Calculated properties

Calculations on Y4C5 in Pbam with r2SCAN (remark: In frozen waves, with the same functional and other k-points, the mode nearest to the one at 155i cm⁻¹ lies at 142i, so that frequency is doubtful; In frozen waves, with the same functional and other k-points, the mode nearest to the one at 125i cm⁻¹ lies at 142i, so that frequency is doubtful) yield a bulk modulus of 104 GPa.